Simulation summary

- CuSe2 (space group Pa-3): r²SCAN energy above hull 9 meV/atom, cohesive energy 3.11 eV/atom, states at Fermi level 0.57 per eV per atom, unenhanced Sommerfeld coefficient 4.02 mJ/(mol K²), density 6.38 g/cm³
- Ni5Pt2Cu2 (space group C2/m, No. 12): r²SCAN energy above hull 55 meV/atom, cohesive energy 4.76 eV/atom, states at Fermi level 0.94 per eV per atom, unenhanced Sommerfeld coefficient 19.89 mJ/(mol K²), density 12.53 g/cm³, formation energy with spin-orbit coupling -0.042 eV/atom